Computed values

HISS+SOC predicts that ordered GeS0.8Se0.2 (space group R-3m) (remark: doubtful) has a conduction-band effective mass of 0.11 m_e. r²SCAN+U shifted to the HSE06 gap gives MgFeNpO6 (space group P-31c) a calculated absorption onset relative to the band gap of 0.04 eV, an optical absorption edge at 10 μm⁻¹ (direct transitions only) of 3.43 eV, a 589 nm absorption coefficient due to k-conserving transitions of 0.00 per μm and a theoretical maximum power conversion efficiency of a 0.5 μm thick solar cell from direct absorption of 8.3 %. DFT-HSE06 predicts that Li2CeCoF8 (space group Cmmm) has a calculated E_g (direct) of 1.74 eV. DFT-r2SCAN predicts that Y4Co3Zn (space group Pmm2) has a slope of ln(magnetic moment) vs. ln(volume) of 1.17 and a bulk modulus of 62.3 GPa. DFT-r2SCAN predicts that intermetallic Ba5Au6 (space group Cmmm) has an optical dielectric constant (real part, 633 nm) of -3.4 and an imaginary permittivity ε″ at 633 nm of 8.3. r²SCAN with spin–orbit coupling gives electrons in TaB (space group Cmcm) (remark: The undoped crystal's own electrons and holes change the coefficient by 10 μV/K or more up to 10²¹ per cm³ at 300 K, up to 10²¹ at 600 K and up to 10²¹ at 900 K, and the second set's often at heavier doping and lower temperature too. Those values hang on the overlap, and on giving electrons and holes the same relaxation time. r2SCAN can close a real gap. HSE06 gives these bands no gap) a S at carrier concentration 1e+18 cm⁻³ and T = 600 K of -25 μV/K, a S at carrier concentration 1e+19 cm⁻³ and T = 600 K of -25 μV/K, a S at carrier concentration 1e+20 cm⁻³ and T = 600 K of -25 μV/K and a S at carrier concentration 1e+21 cm⁻³ and T = 600 K of -23 μV/K. DFT-r2SCAN predicts that strontium lanthanum copper oxide (Sr3LaCu4O8) (space group Pmc2_1) has a cell volume per atom of 13.8 A^3/atom. r²SCAN with HSE06 band edges gives tin incorporated on the aluminum sublattice in aluminum nitride a charge-state transition level (1+/1-) referenced to the VBM of 4.58 eV and a charge-state transition level (1+/1-) under the CBM of 1.02 eV. DFT-PBEsol gives Mn2VAl3 (space group P4/mmm) a cell volume per atom of 13.2 A^3/atom. DFT-r2SCAN predicts that Ca2 Lu1 O6 Sb1 (space group R-3) has an average QTAIM charge of Ca of 1.61 e, an average QTAIM charge of Lu of 2.20 e, an average QTAIM charge of Sb of 3.07 e and an average QTAIM charge of O of -1.41 e. DFT-r2SCAN predicts that a-Co82Zr18 (at.%) (remark: a learned potential made the glass) has a ρ of 8.361 g/cc, a mean coordination number of 12.43, an average nearest-neighbor bond length of 2.630 angstrom and a formation energy per atom (E_form) of -0.019 eV atom⁻¹. HSE06 with spin–orbit coupling predicts that conduction electrons in strontium scandium oxide (Sr3Sc4O9) (space group R3) has a S at carrier concentration 1e+18 cm⁻³ and T = 600 K of -629 μV/K, a S at carrier concentration 1e+19 cm⁻³ and T = 600 K of -433 μV/K, a S at carrier concentration 1e+20 cm⁻³ and T = 600 K of -252 μV/K and a S at carrier concentration 1e+21 cm⁻³ and T = 600 K of -117 μV/K. DFT-r2SCAN gives intermetallic AgGa3 (space group Pm-3m) an optical dielectric constant (real part, 633 nm) of -33 and an imaginary permittivity ε″ at 633 nm of 29. G0W0@r²SCAN gives zircon (ZrSiO4) (start: r²SCAN) a lowest direct r2SCAN+G0W0 bandgap of 7.64 eV and an offset of the smallest direct gap above the band gap in G0W0 starting from r2SCAN of 0.29 eV. Meep, on r²SCAN+rVV10 with the gap of HSE06 predicts that As1 Ru1 Se1 (space group P2_1/c) has a WGP ER (λ = 365 nm) of 47.6 dB and a wire-grid transmittance T at λ = 365 nm of 48 %. r²SCAN+rVV10 predicts that cubic GaP(110)/rhombohedral LaAlO3(10-14) has a work of separation of 1.58 J/m², a shortest interfacial contact distance of 1.95 angstrom and an interface dipole barrier of 1.70 eV.